Computed values

MgMnV(PO4)2F2 (P-1, triclinic), temperature: 300 K; r2SCAN+U; lattice contribution to the thermal conductivity 5.7 W/m-K; isotopically pure κ_ph 5.8 W/m-K; κ_ph with boundary scattering for 100 nm grains 4.6 W/m-K; thermal diffusivity due to phonons 2.4 mm²/s; C_V per unit volume 2.40 MJ/(m³ K); specific-heat-weighted anharmonic phonon linewidth in percent of frequency 2.2
MgCoPdO4 (Imma, orthorhombic), temperature: 600 K; r2SCAN+U; lattice thermal conductivity along the a axis 10 W/m-K; κ_L along b 13 W/m-K; lattice thermal conductivity along [001] 8.8 W/m-K
KLaSiS4 (P21), at 300 K; r2SCAN+rVV10; lattice thermal conductivity along the a axis 0.76 W/m-K; κ_L along b 1.0 W/m-K; lattice thermal conductivity along [001] 0.59 W/m-K
Cd2Mn3O8 (C2/m, monoclinic), temperature: 300 K; r2SCAN+U; lattice contribution to the thermal conductivity 10 W/m-K; isotopically pure κ_ph 10 W/m-K; κ_ph with boundary scattering for 100 nm grains 6.0 W/m-K; thermal diffusivity due to phonons 3.8 mm²/s; C_V per unit volume 2.71 MJ/(m³ K); specific-heat-weighted anharmonic phonon linewidth in percent of frequency 1.1
Al2TeS2 (I4_1md, tetragonal), temperature: 300 K; r2SCAN+rVV10; lattice thermal conductivity along the a axis 5.3 W/m-K; κ_L along b 5.3 W/m-K; lattice thermal conductivity along [001] 5.7 W/m-K
BeAs2 (P2_1/c, monoclinic), temperature: 600 K; DFT (r2SCAN); lattice thermal conductivity along the a axis 14 W/m-K; κ_L along b 16 W/m-K; lattice thermal conductivity along [001] 23 W/m-K
BaYCuCoO5 (P4mm, tetragonal), temperature: 600 K; r2SCAN+U; lattice thermal conductivity along the a axis 3.2 W/m-K; κ_L along b 3.2 W/m-K; lattice thermal conductivity along [001] 1.4 W/m-K
α-beryllium iodide, temperature: 600 K; r2SCAN+rVV10; lattice thermal conductivity along [001] 1.6 W/m-K
Y2CoPdO6 (P2_1/c, monoclinic), temperature: 300 K; r2SCAN+U; lattice contribution to the thermal conductivity 5.5 W/m-K; isotopically pure κ_ph 5.5 W/m-K; κ_ph with boundary scattering for 100 nm grains 3.9 W/m-K; thermal diffusivity due to phonons 1.9 mm²/s; C_V per unit volume 2.87 MJ/(m³ K); specific-heat-weighted anharmonic phonon linewidth in percent of frequency 2.0
Y2TeO6 (P2_12_12_1, orthorhombic), temperature: 600 K; DFT (r2SCAN); lattice contribution to the thermal conductivity 2.4 W/m-K; isotopically pure κ_ph 2.4 W/m-K; κ_ph with boundary scattering for 100 nm grains 2.0 W/m-K; thermal diffusivity due to phonons 0.82 mm²/s; C_V per unit volume 2.90 MJ/(m³ K); specific-heat-weighted anharmonic phonon linewidth in percent of frequency 3.4
Na3Sr3GaP4 (P6_3mc, hexagonal), temperature: 300 K; r2SCAN+rVV10; lattice thermal conductivity along the a axis 1.4 W/m-K; κ_L along b 1.4 W/m-K; lattice thermal conductivity along [001] 1.7 W/m-K
bismuth indate (Pnma, orthorhombic), temperature: 300 K; DFT (r2SCAN); lattice thermal conductivity along the a axis 2.5 W/m-K; κ_L along b 2.7 W/m-K; lattice thermal conductivity along [001] 2.8 W/m-K